compound & method & remark & result & experiment \\
\hline
rutile-type SiO2(100) with a Pd(111) overlayer & r2SCAN+rVV10 with HSE06 band edges & - & n-type Schottky barrier 2.73 eV & Pd on SiO2 (amorphous): Schottky barrier for electrons 4.2 eV (film) \\
orthorhombic Ag2SiO3(001) with a tetragonal Nb5Se4(110) overlayer & r2SCAN+rVV10 with HSE06 band edges & this method failed a lab check: a barrier's change between two metals on one substrate & n-type Schottky barrier 0.40 eV; p-type Schottky barrier 1.62 eV & - \\
orthorhombic Sr2Ta2O7(010) with a L12 VIr3(100) overlayer & r2SCAN+rVV10 with HSE06 band edges & this method failed a lab check: a barrier's change between two metals on one substrate & n-type Schottky barrier 0.0465 eV; p-type Schottky barrier 4.31 eV & - \\
LaIr5–AlSb(001) interface & r2SCAN with HSE06 band edges & this method failed its lab check & n-type Schottky barrier 0.86 eV; p-type Schottky barrier 0.71 eV & - \\